Simulation summary

crystal & space group & functional & E$_f$ [eV/atom] & measured \\
\hline
hexagonal ZrCuAuAl & P$\bar{6}$m2, hexagonal & r²SCAN & -0.5 & - \\
tetragonal HfGeN$_2$O & I4mm, tetragonal & HSE06 & -1.3 & - \\
tetragonal Y$_2$LiSi$_2$ & P4/mbm, tetragonal & AM05 & -0.7 & - \\
triclinic ordered ZnGe$_{0.5}$Si$_{0.5}$Sb$_{1.5}$As$_{0.5}$ & P1, triclinic & MACE-MPA-0 (machine-learned potential) & 0.0 & - \\
monoclinic SrCaAuP & Cm, monoclinic & HSE06 & -0.9 & - \\
KCeHg2Br8 & P-1 & r2SCAN+rVV10 & -1.3 & - \\
Li2FeSi4O10 & P-1 & r2SCAN+U & -2.8 & - \\
FeSi2 & P4/mmm & r²SCAN & -0.2 & formation enthalpy = -77.8 kJ/mol (tetragonal) \\